Computed values

[LDA (VWN)] tetragonal Sc2Pt11AuIn2 (I4/mmm): calculated band gap E_g = 0.00 eV
[HSE06 hybrid DFT] trigonal FrCm(SO4)2 (P-3): calculated band gap E_g = 6.80 eV
[BEEF-vdW] WCu7 (Fm-3m): calculated band gap E_g = 0.00 eV
[r2SCAN+U] Rb2Cu3(SeO3)4 (P-1): calculated band gap E_g = 2.06 eV
[HSE06 hybrid DFT] tetragonal LiB5O2N4 (P-4m2): calculated band gap E_g = 6.18 eV
[CAM-B3LYP] skutterudite CoAs3 (Im-3), on the r2SCAN structure: calculated band gap E_g = 2.67 eV; vs expt.: band gap = 0.18 eV (skutterudite, polycrystal, hot-pressed, resistivity)
[HSE06 hybrid DFT] HgZnSeS (Cc), +2.4% uniaxial strain along [010], other dimensions held: calculated band gap E_g = 1.13 eV
[GAM] tetragonal HgGaSe2 (I4/mcm), at 4 GPa: calculated band gap E_g = 0.00 eV